First-principles data

r²SCAN predicts that Sc3As2S (space group P-3m1) has a resistivity temperature coefficient α at 300 K of 0.39 % per K, a ρ(77 K) of 2.0 μΩ·cm, a ρ_wire (8 nm, 300 K, best of three axes) of 43 μΩ·cm, a current-weighted carrier mean free path ℓ (300 K) of 9.9 nm, a Drude lifetime τ_D at T = 300 K of 14 fs and a κ_e (Wiedemann–Franz, 300 K) of 38 W/m·K. r²SCAN predicts that OTi6 (space group P-31c) has a resistivity temperature coefficient α at 300 K of 0.37 % per K, a ρ(77 K) of 13 μΩ·cm, a ρ_wire (8 nm, 300 K, best of three axes) of 120 μΩ·cm, a current-weighted carrier mean free path ℓ (300 K) of 3.0 nm, a Drude lifetime τ_D at T = 300 K of 11 fs and a κ_e (Wiedemann–Franz, 300 K) of 7.7 W/m·K.